Calculated properties

Formula  Space group  Method  Result
Ag2CdSnSeS3  #8  HSE06 hybrid DFT  calculated least direct gap 1.11 eV
Sr2Pb3O8  #12  HSE06 hybrid DFT  calculated least direct gap 2.64 eV; calculated band gap with spin-orbit coupling 2.45 eV; calculated least direct gap with spin-orbit coupling 2.65 eV